Simulation summary

Formula	Symmetry	Method	Lowest zone-centre optic mode frequency (negative when imaginary) [1/cm]
GeNaSb	R3m	PBEsol	93.73
3R-MoSe2	R3m	optPBE-vdW	160.0